Calculated properties

GaGeTc in I4mm was studied in r²SCAN, where its cell volume equals 85.92 Å³ and its number of formula units Z equals 2.